DFT results

| Compound | Symmetry | Theory | Mean distance from the Mg site to its 9 nearest neighbours [Å] |
|---|---|---|---|
| MgZnP | C2/m | DFT-HSE06 | 2.964 |